Calculated properties

CuRh<sub>2</sub>Ta in Pmmm
functional: PBEsol
unit cell volume (4 atoms): 56.32 Å³

Hf3Pt in Pm-3n
functional: PBEsol
unit cell volume: 152.0 Å³
number of formula units Z: 2

Al<sub>2</sub>Ga<sub>3</sub>InN<sub>6</sub> in Cm
functional: LDA
unit cell volume (Z = 2): 274.0 Å³

Mo<sub>3</sub>Ta<sub>4</sub> in P6/mmm
functional: TM
unit cell volume (7 atoms): 121.4 Å³
volume per atom: 17.34 Å³

Sc3CrO6 in R-3
functional: rVV10
unit cell volume (hexagonal axes, Z = 6): 699.0 Å³

GaTlSSe in P3m1
functional: LDA
unit cell volume: 98.87 Å³
number of atoms in the cell: 4

Fe<sub>3</sub>Zr<sub>2</sub>Ge in P6<sub>3</sub>/mmc
functional: r2SCAN
unit cell volume (Z = 2): 181.1 Å³

Pd3Co in P63/mmc
functional: r2SCAN
unit cell volume: 113.7 Å³
number of atoms in the cell: 8

tetragonal CHN
functional: rVV10
remark: doubtful: two programs disagree under rVV10
unit cell volume (Z = 2): 75.96 Å³

PbMg<sub>3</sub>SrN<sub>4</sub> in Cm
functional: PBEsol
unit cell volume: 262.3 Å³
number of atoms in the cell: 18

SnPb<sub>4</sub>Te<sub>5</sub> in R-3m
functional: HSE06
unit cell volume (hexagonal axes, 30 atoms): 1023 Å³

GaHg<sub>2</sub>LiS<sub>4</sub> in I-42m
functional: r2SCAN
unit cell volume: 366.9 Å³
number of formula units Z: 2

Pb2WO5 in C2/m
functional: PBEsol
unit cell volume (32 atoms): 557.1 Å³

NbYO<sub>4</sub> in F222
functional: PBE
unit cell volume (24 atoms): 358.5 Å³

CaMgF4 in Cmc21
functional: PBE+D3
unit cell volume: 308.4 Å³
number of formula units Z: 4

UPdSb2 in P4/nmm
functional: r2SCAN
unit cell volume (Z = 2): 189.5 Å³

Li2CaSnS4 in I-42m
functional: r2SCAN
unit cell volume: 344.5 Å³
number of atoms in the cell: 16
volume per atom: 21.53 Å³

LaAlTa2O8 in P2
functional: HSE06
unit cell volume (12 atoms): 144.9 Å³

In<sub>2</sub>TeSeH<sub>2</sub> in P-6m2
functional: PBEsol
unit cell volume: 105.1 Å³
number of atoms in the cell: 6

InNbO4 in P-4m2
functional: PET-MAD-S 1.6 (machine-learned potential)
unit cell volume: 67.62 Å³
number of atoms in the cell: 6
volume per atom: 11.27 Å³

TaSbO<sub>5</sub> in I4mm
functional: MACE-MPA-0+D3(BJ) (machine-learned potential)
unit cell volume: 262.8 Å³
number of formula units Z: 2

cubic perovskite YAlO3 in Pm-3m
functional: PBE
unit cell volume (Z = 1): 51.19 Å³

minrecordite CaZnC<sub>2</sub>O<sub>6</sub>
functional: HSE06
unit cell volume (hexagonal axes): 324.9 Å³
number of atoms in the cell: 30

GaIn<sub>5</sub>P<sub>3</sub>Sb<sub>3</sub> in P3m1
functional: r2SCAN
unit cell volume (Z = 1): 351.2 Å³

WCrPt2 in Cmmm
functional: PBEsol
remark: not the ground state
unit cell volume: 114.5 Å³
number of atoms in the cell: 8

Cr<sub>5</sub>MgTe<sub>8</sub> in F-43m
functional: LDA
unit cell volume: 1418 Å³
number of atoms in the cell: 56

InAlO<sub>3</sub> in C2/m
functional: SevenNet-l3i5 (machine-learned potential)
unit cell volume: 244.2 Å³
number of atoms in the cell: 20
volume per atom: 12.21 Å³

ordered Hf<sub>0.25</sub>Zr<sub>0.25</sub>Ti<sub>0.5</sub>Se<sub>2</sub> in Pm
functional: MACE-MPA-0 (machine-learned potential)
unit cell volume (12 atoms): 268.6 Å³

Pb<sub>2</sub>Na<sub>2</sub>CsCl<sub>7</sub> in I4/mmm
functional: PBEsol
unit cell volume: 2177 Å³
number of atoms in the cell: 72

SbSe<sub>2</sub> in P-3m1
functional: r2SCAN+rVV10
unit cell volume (3 atoms): 79.62 Å³

Al2Ga3P2As3 in Cm
functional: r2SCAN
unit cell volume: 435.6 Å³
number of formula units Z: 2

HfLaAs<sub>2</sub> in R-3m
functional: r2SCAN
unit cell volume (hexagonal axes): 287.2 Å³
number of formula units Z: 3
volume per atom: 23.93 Å³